Q: What does HSE06 give for free holes in MoDyB₄ (Pbam, no. 55)?
A: The maximum power factor per unit relaxation time (PF/τ) at 300 K is 18 ×10¹⁰ W/(m K² s), the maximum power factor per unit relaxation time (PF/τ) at 600 K is 31 ×10¹⁰ W/(m K² s) and the maximum power factor per unit relaxation time (PF/τ) at 900 K is 42 ×10¹⁰ W/(m K² s).

Q: What does r2SCAN give for the (100) Ga₂Rh₂La surface (P4/nmm, no. 129) (outermost layer Ga2Rh2La, subsurface Ga2Rh2La)?
A: The work function φ is 3.8 eV.

Task: estimate the r2SCAN result for Sc₂YN₃ (P3̄m1, no. 164).
Answer: one-dimensional rms displacement of Y atoms at 0 K 0.032 Å, one-dimensional rms displacement of Sc atoms at 0 K 0.040 Å and one-dimensional rms displacement of N atoms at 0 K 0.054 Å

Q: What does r2SCAN give for Ta/CdS(0001̄)?
A: The energy per unit interface area is -0.41 J/m2.

Task: estimate the optB88-vdW result for NbHf₂Si₂Ge (Cmmm, no. 65) (at the lattice parameters of Hf₂VSi₂Ge) (remark: doubtful).
Answer: DOS within ~0.2 eV of E_F 0.464 states/eV per atom

Task: estimate the r2SCAN result for TiZr₂Pb₃O₉ (Cm, no. 8).
Answer: stiffness coefficient c46 11.7 GPa

Task: estimate the r²SCAN shifted to the HSE06 gap result for RuAgF₅ (C2/c, no. 15).
Answer: long-wavelength refractive index 1.84, optical dielectric constant 3.39, n at 589 nm 1.97, double refraction at long wavelengths 0.146, 589 nm birefringence 0.191 and direct-transition absorption onset at α = 1 × 10⁴ cm⁻¹ 2.38 eV

Task: estimate the r2SCAN result for HfSc₂Si₂ (P4/mbm, no. 127).
Answer: magnetic moment at the Sc site 0.05 μB and magnetic moment at the Hf site 0.12 μB

Task: estimate the Boltzmann equation in r²SCAN result for ZnBeO2 (Pna21).
Answer: wave-like tunneling fraction of the lattice thermal conductivity at 300 K from the Boltzmann transport equation with r2SCAN 1.57 %, max-to-min anisotropy ratio of the phonon thermal conductivity at 300 K from r²SCAN BTE calculations 1.17, lattice thermal conductivity along the least conductive direction at 300 K (BTE, r2SCAN) 21.36 W/(m K), average phonon broadening relative to mode frequency at 300 K from the BTE with the r2SCAN functional 0.89 %, Tr(κ_L)/3 at 300 K from DFT (r2SCAN) and the Boltzmann transport equation 23.41 W/(m K) and direction-averaged κ_L (r2SCAN, 300 K, 20 nm grains) 4.73 W/(m K)

Q: What does r²SCAN+rVV10 give for MoW₂Te₄Se₂ (P3m1, no. 156)?
A: The energy separation ΔE to the next valence band is 0.13 eV.

Q: What does r2SCAN give for Rh₆CaP₄ (P6̄m2, no. 187)?
A: The 400–700 nm absorption cross section per volume of a sphere in water in the small-particle limit is 12 μm²/μm³ and the 700–1350 nm absorption cross section per volume of a sphere in water in the small-particle limit is 5.3 μm²/μm³.

Q: What does HSE06 give for carbon incorporated on the oxygen sublattice in WIn₆O₁₂ (R3̄, no. 148) (on the 18f position with (x, y, z) = (0.02, 0.18, 0.88)) (remark: further charges may be stable)?
A: The (4+/2−) defect level above the top of the valence band is 3.08 eV and the (4+/2−) defect level below the bottom of the conduction band is 0.67 eV.

Task: estimate the CAM-B3LYP result for Al₂SeSBrCl (Pm, no. 6) (SL with (m, n) = (1, 1)).
Answer: strong-absorption edge at α = 10 × 10⁴ cm⁻¹ 8.254 eV, reflectivity R(λ = 589 nm) 8.361 %, n at 589 nm 1.814, imaginary refractive index (589 nm) 0.000, n at 193 nm 2.075 and imaginary refractive index (193 nm) 0.000

Task: estimate the r2SCAN result for Ga₃Pt₅La₂ (Ibam, no. 72).
Answer: wavelength of the dip in R(λ) 520 nm and R at the reflectance dip 43 %

Task: estimate the HSE06 result for the Hf 4f7/2 level in scheelite HfGeO₄.
Answer: binding energy relative to the valence band maximum 13.82 eV

Q: What does r²SCAN+rVV10 give for VZr₂HfTe₈ (C2/m, no. 12)?
A: The cell volume per atom is 30 Å^3/atom.

Q: What does PBEsol give for Cu₃CrLa₂P₄ (P4̄m2, no. 115) (at the lattice parameters of La₂CrIr₃P₄)?
A: The magnetic moment per atom is 0.4 μB per atom.

Q: What does r2SCAN give for Mo₂Ta₅Ti₅ (C2/m, no. 12)?
A: The stiffness coefficient c11 is 253 GPa, the stiffness coefficient c12 is 137 GPa, the stiffness coefficient c13 is 121 GPa, the stiffness coefficient c22 is 244 GPa, the stiffness coefficient c23 is 121 GPa and the stiffness coefficient c33 is 263 GPa.

Task: estimate the r2SCAN result for In₃Mg₂Sr (Cmcm, no. 63).
Answer: 400–700 nm absorption cross section per volume of a sphere in water in the small-particle limit 13 μm²/μm³ and 700–1350 nm absorption cross section per volume of a sphere in water in the small-particle limit 3.3 μm²/μm³

Task: estimate the r²SCAN+rVV10 result for C₁₇H₁₄N₂O (P1̄, no. 2).
Answer: E_hull 205 meV atom⁻¹, atomization energy per atom 5.22 eV atom⁻¹ and theoretical density 1.35 g cm⁻³

Task: estimate the r2SCAN result for the (310) GaZr₃C₄ surface (Pm3̄m, no. 221).
Answer: specific surface energy 1.4 J/m2

Task: estimate the SevenNet-0 (machine-learned potential) result for Mn₂LaGeSi (I4mm, no. 107).
Answer: lowest q = 0 optical phonon frequency ν_opt (minus sign if imaginary) 105.1 cm^-1

Q: What does r²SCAN+rVV10 with HSE06 band edges give for Fm-3m InTe(100) on Aea2 Si2CN4(100) (remark: this method failed a lab check: a barrier's change between two metals on one substrate)?
A: The electron Schottky barrier is 3.40 eV and the hole Schottky barrier is 2.37 eV.

Q: What does optPBE-vdW give for Al₄CuNb₅ (P4/mmm, no. 123) (+1.6% (110) biaxial strain)?
A: The cell volume per atom is 17 Å^3/atom.